DFT results

Crystal	Space group	Method	Remark	Piezoelectric matrix element d15 (strain-charge form) [pC/N]	Piezoelectric matrix element d22 (strain-charge form) [pC/N]	Piezoelectric matrix element d31 (strain-charge form) [pC/N]	Piezoelectric matrix element d33 (strain-charge form) [pC/N]
Mo2Se3S	P3m1	r2SCAN+rVV10 and r2SCAN	signs depend on the cell's orientation	1.7	0.0	-0.1	2.9